In2AsSb in No. 115 | DFT-PBE | cell volume (4 atoms): 132.0 Å³
Sc2LaNi in P4mm | PET-OMat-S (machine-learned potential) | cell volume (4 atoms): 93.73 Å³ | volume per atom: 23.43 Å³
SrAgZnSi2 in No. 119 | WC | cell volume: 191.2 Å³ | number of formula units Z: 2
TiBr4 in Pa-3 | B3LYP (remark: it relaxed far from the starting structure) | cell volume (Z = 8): 7054 Å³ | volume per atom: 176.3 Å³
ZrMn2Al5 in No. 139 | DFT (r2SCAN) | cell volume: 245.4 Å³ | number of formula units Z: 2 | volume per atom: 15.34 Å³
KCuSnTe3 in No. 11 | r2SCAN+rVV10 | cell volume: 380.0 Å³ | number of formula units Z: 2
Pd4Cu in No. 87 | DFT (r2SCAN) | cell volume: 143.7 Å³ | number of formula units Z: 2
VZn5Pt3 in No. 44 | HISS (remark: doubtful: the cell isn't fully relaxed) | cell volume (18 atoms): 260.9 Å³ | volume per atom: 14.49 Å³
Na3Ca2NbSe6 in No. 12 | r2SCAN+rVV10 | cell volume (Z = 2): 580.3 Å³
NaGd(SO4)2·H2O in No. 154 | DFT (r2SCAN) | cell volume (Z = 3): 524.7 Å³
PtTa2Te5Se in No. 8 | r2SCAN+rVV10 | cell volume: 482.5 Å³ | number of atoms in the cell: 18
La2ThTa2N6 in No. 139 | DFT (r2SCAN) | cell volume: 329.1 Å³ | number of formula units Z: 2
BaNi2As4 in Fddd | DFT (r2SCAN) | cell volume: 1169 Å³ | number of atoms in the cell: 56
PdTl2Cl6 in No. 225 | PET-MAD-S 1.6 (machine-learned potential) | cell volume: 936.8 Å³ | number of atoms in the cell: 36
Ga2GeTe4 in No. 227 | r2SCAN+rVV10 | cell volume: 1636 Å³ | number of formula units Z: 8
S2MoO9 in P-3m1 | MACE-MPA-0 (machine-learned potential) | cell volume (Z = 1): 133.5 Å³
Ti3Co2Ga3 in No. 193 | DFT-PBEsol | cell volume: 221.3 Å³ | number of formula units Z: 2
elpasolite cesium sodium yttrium fluoride in No. 225 | PET-OMat-S (machine-learned potential) | cell volume (Z = 4): 776.3 Å³ | volume per atom: 19.41 Å³
Mg4SSe3 in R3m | DFT-PBEsol | cell volume (hexagonal axes, 24 atoms): 605.3 Å³
In2AlAs3 in No. 119 | MS2 | cell volume: 316.0 Å³ | number of formula units Z: 2 | volume per atom: 26.33 Å³
ScZnAl2 in No. 123 | DFT-PBEsol | cell volume: 66.00 Å³ | number of formula units Z: 1
W2MoAl8 in No. 12 | DFT (r2SCAN) | cell volume (Z = 2): 328.0 Å³
Ba2TiSnO6 in No. 225 | LAK | cell volume (Z = 4): 550.8 Å³
IrNi5 in No. 12 | PET-OMat-S (machine-learned potential) | cell volume: 137.9 Å³ | number of formula units Z: 2
Cs2ZnGeTe4 in No. 121 | DFT-PBEsol | cell volume: 568.8 Å³ | number of atoms in the cell: 16
Ca4Sb2Te in No. 122 | DFT (r2SCAN) | cell volume (28 atoms): 853.2 Å³
CaIrO3-type NaCoF3 | DFT-PBEsol | cell volume: 223.3 Å³ | number of formula units Z: 4 | volume per atom: 11.17 Å³
Zn2Cd2SSe2Te in No. 38 | Stillinger-Weber (force field) | cell volume: 413.5 Å³ | number of formula units Z: 2
Li8Pb3 in No. 12 | DFT (r2SCAN) | cell volume: 415.5 Å³ | number of formula units Z: 2 | volume per atom: 18.89 Å³
SiGe in No. 187 | GFN1-xTB (tight binding) | cell volume: 92.72 Å³ | number of formula units Z: 2
Bi2Sb2Se3TeS2 in Cm | PET-MAD-S 1.6+D3(BJ) (machine-learned potential) | cell volume (20 atoms): 561.9 Å³ | volume per atom: 28.09 Å³
HfCo3 in No. 63 | DFT (r2SCAN) | cell volume (16 atoms): 207.2 Å³ | volume per atom: 12.95 Å³